Calculated properties

monoclinic RbMnSnBr5 (space group No. 15) by r2SCAN+U+rVV10 => energy above hull (E_hull) 77 meV atom⁻¹, mass density 3.80 g/cm^3, formation energy per atom including spin-orbit coupling -1.228 eV per atom